First-principles data

Compound	Symmetry	Functional	Result
LiBeAl3Si33C36	Cm	r2SCANh	unit cell volume 1513 Å³; number of atoms in the cell 148
MoSTe	R3m	PBE+D3(BJ)	unit cell volume (hexagonal axes, 9 atoms) 183.2 Å³; volume per atom 20.36 Å³